Calculated properties

formula & space group & method & result \\
\hline
CdZn$_2$S$_3$ & I-4m2 & DFT (PBEsol) & unit cell volume 251.5 Å³; number of formula units Z 2; volume per atom 20.96 Å³ \\
In4Se3S & R3m & DFT-LDA & unit cell volume (hexagonal axes) 656.8 Å³; number of formula units Z 3 \\
NiMoH$_6$ & R-3m & vdW-DF2 & unit cell volume (hexagonal axes, Z = 3) 153.9 Å³ \\
BaSi$_3$O$_4$ & P-62c & r2SCAN meta-GGA & unit cell volume 244.0 Å³; number of atoms in the cell 16; volume per atom 15.25 Å³ \\